DFT results

r2SCAN+rVV10 run on AlAsO3 (aluminum arsenite) (#148), at 300 K finished: lattice thermal conductivity = 38 W m⁻¹ K⁻¹, isotope-pure lattice thermal conductivity (LTC) = 38 W m⁻¹ K⁻¹, lattice thermal conductivity including grain-boundary scattering (100 nm grains) = 15 W m⁻¹ K⁻¹, lattice component of thermal diffusivity = 16 mm²/s, isochoric heat capacity per unit volume = 2.32 MJ/(m³ K), heat-capacity-weighted phonon–phonon linewidth in per cent of frequency = 0.89
r2SCAN+U run on Ba2Sr2Fe4O11 (#65), at 300 K (remark: metallic, and in good metals electrons carry most of the heat; the lattice part leaves out scattering by electrons, so may be too high) finished: lattice thermal conductivity = 3.8 W m⁻¹ K⁻¹, isotope-pure lattice thermal conductivity (LTC) = 3.8 W m⁻¹ K⁻¹, lattice thermal conductivity including grain-boundary scattering (100 nm grains) = 2.8 W m⁻¹ K⁻¹, lattice component of thermal diffusivity = 1.4 mm²/s, isochoric heat capacity per unit volume = 2.73 MJ/(m³ K), heat-capacity-weighted phonon–phonon linewidth in per cent of frequency = 3.1
DFT (r2SCAN) run on Na2S5 (sodium pentasulfide) (#62), at 300 K finished: κL,a = 0.89 W m⁻¹ K⁻¹, b-direction phonon thermal conductivity kph = 0.81 W m⁻¹ K⁻¹, κph ∥ c = 0.89 W m⁻¹ K⁻¹
DFT (r2SCAN) run on Ba3ZnIrO6 (C2/c), at 300 K finished: lattice thermal conductivity = 2.2 W m⁻¹ K⁻¹, isotope-pure lattice thermal conductivity (LTC) = 2.2 W m⁻¹ K⁻¹, lattice thermal conductivity including grain-boundary scattering (100 nm grains) = 1.7 W m⁻¹ K⁻¹, lattice component of thermal diffusivity = 0.98 mm²/s, isochoric heat capacity per unit volume = 2.28 MJ/(m³ K), heat-capacity-weighted phonon–phonon linewidth in per cent of frequency = 4.3
r2SCAN+rVV10 run on RbAuTe (#51), at 300 K finished: lattice thermal conductivity = 0.63 W m⁻¹ K⁻¹, isotope-pure lattice thermal conductivity (LTC) = 0.63 W m⁻¹ K⁻¹, lattice thermal conductivity including grain-boundary scattering (100 nm grains) = 0.52 W m⁻¹ K⁻¹, lattice component of thermal diffusivity = 0.55 mm²/s, isochoric heat capacity per unit volume = 1.15 MJ/(m³ K), heat-capacity-weighted phonon–phonon linewidth in per cent of frequency = 4.9
DFT (r2SCAN) run on Ba3GaN3 (#176), at 300 K finished: lattice thermal conductivity = 2.3 W m⁻¹ K⁻¹, isotope-pure lattice thermal conductivity (LTC) = 2.3 W m⁻¹ K⁻¹, lattice thermal conductivity including grain-boundary scattering (100 nm grains) = 1.7 W m⁻¹ K⁻¹, lattice component of thermal diffusivity = 1.5 mm²/s, isochoric heat capacity per unit volume = 1.60 MJ/(m³ K), heat-capacity-weighted phonon–phonon linewidth in per cent of frequency = 3.2
DFT (r2SCAN) run on EuCrO4 (#141), at 300 K finished: κL,a = 5.5 W m⁻¹ K⁻¹, b-direction phonon thermal conductivity kph = 5.5 W m⁻¹ K⁻¹, κph ∥ c = 7.0 W m⁻¹ K⁻¹
r2SCAN+rVV10 run on Na3Sr3GaP4 (#186), at 600 K finished: κL,a = 0.84 W m⁻¹ K⁻¹, b-direction phonon thermal conductivity kph = 0.84 W m⁻¹ K⁻¹, κph ∥ c = 0.94 W m⁻¹ K⁻¹
DFT (r2SCAN) run on Ba2CuScO4 (#123), at 300 K finished: κL,a = 4.4 W m⁻¹ K⁻¹, b-direction phonon thermal conductivity kph = 4.4 W m⁻¹ K⁻¹, κph ∥ c = 3.5 W m⁻¹ K⁻¹
r2SCAN+U run on KLiMn2Si4O12 (C2/m), at 600 K finished: κL,a = 4.2 W m⁻¹ K⁻¹, b-direction phonon thermal conductivity kph = 4.6 W m⁻¹ K⁻¹, κph ∥ c = 0.76 W m⁻¹ K⁻¹
DFT (r2SCAN) run on corundum-type Mg4Ta2O9, at 300 K finished: κL,a = 7.6 W m⁻¹ K⁻¹, b-direction phonon thermal conductivity kph = 7.6 W m⁻¹ K⁻¹, κph ∥ c = 8.5 W m⁻¹ K⁻¹
r2SCAN+rVV10 run on BiMnSe3 (#11), at 300 K (remark: metallic, and in good metals electrons carry most of the heat; the lattice part leaves out scattering by electrons, so may be too high) finished: κL,a = 0.54 W m⁻¹ K⁻¹, b-direction phonon thermal conductivity kph = 0.95 W m⁻¹ K⁻¹, κph ∥ c = 0.61 W m⁻¹ K⁻¹
r2SCAN+U run on rhombohedral CoZrF6 (R-3), at 300 K finished: lattice thermal conductivity = 2.7 W m⁻¹ K⁻¹, isotope-pure lattice thermal conductivity (LTC) = 2.7 W m⁻¹ K⁻¹, lattice thermal conductivity including grain-boundary scattering (100 nm grains) = 2.5 W m⁻¹ K⁻¹, lattice component of thermal diffusivity = 1.2 mm²/s, isochoric heat capacity per unit volume = 2.33 MJ/(m³ K), heat-capacity-weighted phonon–phonon linewidth in per cent of frequency = 4.5
DFT (r2SCAN) run on LaCr4Se8 (#166), at 600 K (remark: metallic, and in good metals electrons carry most of the heat; the lattice part leaves out scattering by electrons, so may be too high) finished: κL,a = 1.6 W m⁻¹ K⁻¹, b-direction phonon thermal conductivity kph = 1.6 W m⁻¹ K⁻¹, κph ∥ c = 0.72 W m⁻¹ K⁻¹
r2SCAN+U run on CoMn(PO4)2 (#11), at 600 K finished: κL,a = 2.9 W m⁻¹ K⁻¹, b-direction phonon thermal conductivity kph = 3.4 W m⁻¹ K⁻¹, κph ∥ c = 2.9 W m⁻¹ K⁻¹
r2SCAN+U run on NiAsO4 (#109), at 600 K finished: lattice thermal conductivity = 7.2 W m⁻¹ K⁻¹, isotope-pure lattice thermal conductivity (LTC) = 7.3 W m⁻¹ K⁻¹, lattice thermal conductivity including grain-boundary scattering (100 nm grains) = 5.7 W m⁻¹ K⁻¹, lattice component of thermal diffusivity = 1.8 mm²/s, isochoric heat capacity per unit volume = 4.01 MJ/(m³ K), heat-capacity-weighted phonon–phonon linewidth in per cent of frequency = 3.0
DFT (r2SCAN) run on VRhAs (Pnma), at 600 K finished: κL,a = 3.6 W m⁻¹ K⁻¹, b-direction phonon thermal conductivity kph = 4.0 W m⁻¹ K⁻¹, κph ∥ c = 3.8 W m⁻¹ K⁻¹
r2SCAN+rVV10 run on ordered BaTe0.5S0.5 (#166), at 300 K finished: κL,a = 3.3 W m⁻¹ K⁻¹, b-direction phonon thermal conductivity kph = 3.3 W m⁻¹ K⁻¹, κph ∥ c = 4.0 W m⁻¹ K⁻¹
DFT (r2SCAN) run on BaBiAsO6 (#149), at 300 K finished: lattice thermal conductivity = 4.7 W m⁻¹ K⁻¹, isotope-pure lattice thermal conductivity (LTC) = 4.7 W m⁻¹ K⁻¹, lattice thermal conductivity including grain-boundary scattering (100 nm grains) = 3.4 W m⁻¹ K⁻¹, lattice component of thermal diffusivity = 2.3 mm²/s, isochoric heat capacity per unit volume = 2.04 MJ/(m³ K), heat-capacity-weighted phonon–phonon linewidth in per cent of frequency = 1.4
r2SCAN+rVV10 run on MnGaAlSe4 (#82), at 600 K finished: κL,a = 2.8 W m⁻¹ K⁻¹, b-direction phonon thermal conductivity kph = 2.8 W m⁻¹ K⁻¹, κph ∥ c = 3.6 W m⁻¹ K⁻¹
DFT (r2SCAN) run on Tl6TeO6 (#148), at 300 K finished: κL,a = 0.59 W m⁻¹ K⁻¹, b-direction phonon thermal conductivity kph = 0.59 W m⁻¹ K⁻¹, κph ∥ c = 0.56 W m⁻¹ K⁻¹
r2SCAN+U run on orthorhombic terbium manganite, at 300 K finished: κL,a = 5.2 W m⁻¹ K⁻¹, b-direction phonon thermal conductivity kph = 6.9 W m⁻¹ K⁻¹, κph ∥ c = 5.8 W m⁻¹ K⁻¹
DFT (r2SCAN) run on YbAlO3 (ytterbium orthoaluminate) (#62), at 600 K finished: κL,a = 4.6 W m⁻¹ K⁻¹, b-direction phonon thermal conductivity kph = 5.4 W m⁻¹ K⁻¹, κph ∥ c = 5.1 W m⁻¹ K⁻¹
r2SCAN+rVV10 run on Mg2Al2S5 (#164), at 600 K finished: lattice thermal conductivity = 5.0 W m⁻¹ K⁻¹, isotope-pure lattice thermal conductivity (LTC) = 5.0 W m⁻¹ K⁻¹, lattice thermal conductivity including grain-boundary scattering (100 nm grains) = 3.9 W m⁻¹ K⁻¹, lattice component of thermal diffusivity = 2.5 mm²/s, isochoric heat capacity per unit volume = 2.01 MJ/(m³ K), heat-capacity-weighted phonon–phonon linewidth in per cent of frequency = 3.0